## AgP$_{15}$ (space group #2)
r²SCAN+rVV10 shifted to the HSE06 gap results
n (λ = 589 nm, E at 45° to a): 3.43
principal refractive index at 589 nm (axis inclined 35° to c): 3.89
index of refraction at 43° to the b-axis for a wavelength of 589 nm: 4.20